According to r2SCAN meta-GGA, SnNi3Mg2 in P6_3/mmc has a reflectance (450 nm) of 50 %, a reflectance (550 nm) of 50 %, a reflectance (633 nm) of 58 % and a reflectance (650 nm) of 60 %.

According to r2SCAN meta-GGA, Al2PdMg in Cmcm has a reflectance (450 nm) of 52 %, a reflectance (550 nm) of 56 %, a reflectance (633 nm) of 63 % and a reflectance (650 nm) of 66 %.

According to r2SCAN meta-GGA, PtSr2Ge in P2_1/m has a reflectance (450 nm) of 32 %, a reflectance (550 nm) of 39 %, a reflectance (633 nm) of 47 % and a reflectance (650 nm) of 47 %.

According to r2SCAN meta-GGA, Sn2Pd3Sb in Cmcm has a reflectance (450 nm) of 57 %, a reflectance (550 nm) of 66 %, a reflectance (633 nm) of 66 % and a reflectance (650 nm) of 66 %.

At the r2SCAN meta-GGA level, SnZnNd in P6_3/mmc shows a reflectance (450 nm) of 50 %, a reflectance (550 nm) of 47 %, a reflectance (633 nm) of 53 % and a reflectance (650 nm) of 55 %.

According to r2SCAN meta-GGA, MnCuAu in I4mm has a reflectance (450 nm) of 43 %, a reflectance (550 nm) of 46 %, a reflectance (633 nm) of 45 % and a reflectance (650 nm) of 45 %.

At the r2SCAN meta-GGA level, ZnAu2Mg2 in P4/mbm shows a reflectance (450 nm) of 78 %, a reflectance (550 nm) of 85 %, a reflectance (633 nm) of 89 % and a reflectance (650 nm) of 89 %.

At the r2SCAN meta-GGA level, CuY6Se3S2 in C2/m shows a reflectance (450 nm) of 22 %, a reflectance (550 nm) of 36 %, a reflectance (633 nm) of 45 % and a reflectance (650 nm) of 46 %.

At the r2SCAN meta-GGA level, RhCoSc2 in Fm-3m shows a reflectance (450 nm) of 44 %, a reflectance (550 nm) of 49 %, a reflectance (633 nm) of 56 % and a reflectance (650 nm) of 56 %.

According to r2SCAN meta-GGA, AlZnAg in P3m1 has a reflectance (450 nm) of 76 %, a reflectance (550 nm) of 80 %, a reflectance (633 nm) of 81 % and a reflectance (650 nm) of 81 %.

At the r2SCAN meta-GGA level, SnNbHf in P4/nmm shows a reflectance (450 nm) of 53 %, a reflectance (550 nm) of 52 %, a reflectance (633 nm) of 50 % and a reflectance (650 nm) of 51 %.

According to r2SCAN+rVV10, AuSbSe in Pmn21 has a reflectance (450 nm) of 47 %, a reflectance (550 nm) of 48 %, a reflectance (633 nm) of 52 % and a reflectance (650 nm) of 52 %.

According to r2SCAN meta-GGA, GaZn2Rh4Hf in P4/mmm has a reflectance (450 nm) of 48 %, a reflectance (550 nm) of 51 %, a reflectance (633 nm) of 47 % and a reflectance (650 nm) of 48 %.

According to r2SCAN meta-GGA, Zn3Au5 in P4/mmm has a reflectance (450 nm) of 61 %, a reflectance (550 nm) of 77 %, a reflectance (633 nm) of 85 % and a reflectance (650 nm) of 86 %.

At the r2SCAN meta-GGA level, Pd4ScSr2Ge3 in P-4m2 shows a reflectance (450 nm) of 49 %, a reflectance (550 nm) of 46 %, a reflectance (633 nm) of 54 % and a reflectance (650 nm) of 54 %.

At the r2SCAN meta-GGA level, PdPtAuIn in F-43m shows a reflectance (450 nm) of 47 %, a reflectance (550 nm) of 54 %, a reflectance (633 nm) of 61 % and a reflectance (650 nm) of 61 %.

According to r2SCAN meta-GGA, ZrSc2Si2 in P4/mbm has a reflectance (450 nm) of 42 %, a reflectance (550 nm) of 44 %, a reflectance (633 nm) of 44 % and a reflectance (650 nm) of 44 %.

According to r2SCAN meta-GGA, Hf3PtCu2Zn3 in P-62m has a reflectance (450 nm) of 56 %, a reflectance (550 nm) of 63 %, a reflectance (633 nm) of 55 % and a reflectance (650 nm) of 53 %.

According to r2SCAN+rVV10, Ba2RhSb in Amm2 has a reflectance (450 nm) of 37 %, a reflectance (550 nm) of 44 %, a reflectance (633 nm) of 48 % and a reflectance (650 nm) of 50 %.

According to r2SCAN meta-GGA, LaCo2Ga9 in P6/mmm has a reflectance (450 nm) of 54 %, a reflectance (550 nm) of 62 %, a reflectance (633 nm) of 62 % and a reflectance (650 nm) of 62 %.

At the r2SCAN meta-GGA level, C11b Al2Fe shows a reflectance (450 nm) of 54 %, a reflectance (550 nm) of 54 %, a reflectance (633 nm) of 52 % and a reflectance (650 nm) of 52 %.

According to r2SCAN meta-GGA, Nb10Ti in C2/m has a reflectance (450 nm) of 55 %, a reflectance (550 nm) of 52 %, a reflectance (633 nm) of 55 % and a reflectance (650 nm) of 56 %.

According to r2SCAN meta-GGA, TmTiGe in P4/nmm has a reflectance (450 nm) of 54 %, a reflectance (550 nm) of 47 %, a reflectance (633 nm) of 45 % and a reflectance (650 nm) of 43 %.

According to r2SCAN meta-GGA, CuIrCaSi2 in I-4m2 has a reflectance (450 nm) of 33 %, a reflectance (550 nm) of 51 %, a reflectance (633 nm) of 68 % and a reflectance (650 nm) of 70 %.

At the r2SCAN meta-GGA level, Mn5WTa4 in P4/mmm shows a reflectance (450 nm) of 59 %, a reflectance (550 nm) of 60 %, a reflectance (633 nm) of 59 % and a reflectance (650 nm) of 59 %.

According to r2SCAN meta-GGA, MgAg4In in C2/m has a reflectance (450 nm) of 69 %, a reflectance (550 nm) of 66 %, a reflectance (633 nm) of 74 % and a reflectance (650 nm) of 76 %.

According to r2SCAN meta-GGA, Zn2Mg5La in Immm has a reflectance (450 nm) of 63 %, a reflectance (550 nm) of 69 %, a reflectance (633 nm) of 70 % and a reflectance (650 nm) of 70 %.

At the r2SCAN meta-GGA level, CuIr2Mg8 in C2/m shows a reflectance (450 nm) of 61 %, a reflectance (550 nm) of 59 %, a reflectance (633 nm) of 60 % and a reflectance (650 nm) of 62 %.

At the r2SCAN meta-GGA level, In2CaGe2 in P-3m1 shows a reflectance (450 nm) of 62 %, a reflectance (550 nm) of 54 %, a reflectance (633 nm) of 52 % and a reflectance (650 nm) of 52 %.

At the r2SCAN meta-GGA level, Ti6Ir5Cu in Cmmm shows a reflectance (450 nm) of 49 %, a reflectance (550 nm) of 49 %, a reflectance (633 nm) of 53 % and a reflectance (650 nm) of 54 %.

According to r2SCAN meta-GGA, YZnGa3 in C2 has a reflectance (450 nm) of 59 %, a reflectance (550 nm) of 59 %, a reflectance (633 nm) of 61 % and a reflectance (650 nm) of 61 %.

According to r2SCAN meta-GGA, Ta2C in P-31m has a reflectance (450 nm) of 49 %, a reflectance (550 nm) of 49 %, a reflectance (633 nm) of 49 % and a reflectance (650 nm) of 49 %.